Task: estimate the SevenNet-l3i5 (machine-learned potential) result for V3WCo2Ge3 (Amm2) (remark: doubtful: it relaxed to a cell whose proportions differ from the given one's by over 8%).
Answer: lowest optical phonon frequency at Γ (imaginary shown as negative) 77.88 1/cm

Task: estimate the r²SCAN+rVV10 result for Cs2MnTaS4 (Fddd).
Answer: hull distance 88 meV atom⁻¹, cohesive energy 4.55 eV per atom, crystallographic density Dx 4.26 g/cm3 and ΔHf (incl. SOC) -1.337 eV per atom

Q: What does DFT-r2SCAN give for B1 niobium monocarbide (at a temperature of 300 K) (remark: metallic, and in good metals electrons carry most of the heat; the lattice part leaves out scattering by electrons, so may be too high)?
A: The κe (Wiedemann–Franz, 300 K) is 31 W m⁻¹ K⁻¹, the κ_lat is 230 W m⁻¹ K⁻¹, the lattice thermal conductivity without isotope scattering is 230 W m⁻¹ K⁻¹, the lattice thermal conductivity at a grain size of 100 nm is 68 W m⁻¹ K⁻¹, the lattice contribution to the thermal diffusivity is 83 mm²/s, the constant-volume heat capacity is 2.75 MJ/(m³ K) and the heat-capacity-weighted anharmonic linewidth-to-frequency ratio in percent is 0.15.
When it is measured, the thermal conductivity is 0.14 W/(cm K), or 14 W/(m K) (fcc B1, 298 K).

Task: estimate the DFT-HSE06 result for Ag substituting for Cu in Au5CuBi (P4/mmm) (1 in 4).
Answer: density of states N(E) averaged over approximately EF ± 0.4 eV 0.295 states/eV per atom

Task: estimate the DFT-r2SCAN result for RbNdP4O12 (rubidium neodymium tetraphosphate) (P2_1/c).
Answer: n(O 2p) per atom summed over filled states 5.0 and centroid of the occupied O 2p PDOS (E_VBM = 0) -2.57 eV

Task: estimate the AM05 result for ScBiSbInO6 (R3) (at 2 GPa).
Answer: calculated minimum direct band gap 3.049 eV

Q: What does DFT-r2SCAN give for Ti3Rh4In (R-3m)?
A: The stiffness coefficient c11 is 282 GPa, the stiffness coefficient c12 is 159 GPa, the stiffness coefficient c13 is 132 GPa, the stiffness coefficient c33 is 215 GPa, the stiffness coefficient c44 is 29.0 GPa and the stiffness coefficient c14 is -24.9 GPa.

Task: estimate the r²SCAN+SOC result for TlYP2S6 (P2_1).
Answer: VB spin splitting 0.00 meV, valence-band spin-splitting constant 0.06 eV Å and spin splitting of the conduction band 0.00 meV

Q: What does DFT-r2SCAN give for RbAgTiF6 (P312) (on the lattice of KAgTiF6) (remark: without LO-TO splitting)?
A: The highest-frequency Γ mode without LO–TO splitting is 603 1/cm.

Task: estimate the DFT-r2SCAN result for Ba2RhO4 (I4_1/acd).
Answer: magnetization M 0.14 μB/atom

Task: estimate the DFT-r2SCAN result for Sc5Tc2C7 (Cmmm).
Answer: Allen-Dynes logarithmic average frequency ωln calculated with the r2SCAN functional 35.5 meV and electron–phonon coupling constant times mean square phonon energy in r2SCAN 567 meV²

Task: estimate the r²SCAN+rVV10 result for BaCeAuSe2S (Cmcm).
Answer: centroid of the occupied Au 5d PDOS (E_VBM = 0) -4.58 eV, n(Se 4p) per atom summed over filled states 4.9, centroid of the occupied Se 4p PDOS (E_VBM = 0) -3.03 eV, n(S 3p) per atom summed over filled states 4.8 and centroid of the occupied S 3p PDOS (E_VBM = 0) -3.89 eV

Q: What does r²SCAN+rVV10 give for K2IrBr6 (potassium hexabromoiridate(IV)) (C2/m)?
A: The calculated band gap of the insulating spin channel is 1.90 eV.

Q: What does DFT-r2SCAN give for Cr(Se2O5)(SeO4) (Cc)?
A: The Bader volume averaged over Cr sites is 6.8 Å^3, the Bader volume averaged over Se sites is 13.8 Å^3 and the Bader volume averaged over O sites is 15.2 Å^3.

Task: estimate the r²SCAN+rVV10 shifted to the HSE06 gap result for Tl3CePu2S6 (C2/m).
Answer: refractive index n (λ → ∞) 2.43, electronic dielectric constant 5.92, n(589 nm) 2.57, static electronic birefringence 0.095, double refraction for 589 nm light 0.176 and E_onset (direct absorption, α = 1/μm) 2.35 eV

Task: estimate the r²SCAN+rVV10 result for CuGa2AsTe2 (I-4m2) (at 300 K).
Answer: median phonon MFP for thermal transport 110 nm, thermal-conductivity-weighted median phonon group velocity 2.1 km s⁻¹ and median phonon lifetime (heat-carrying modes) 50 ps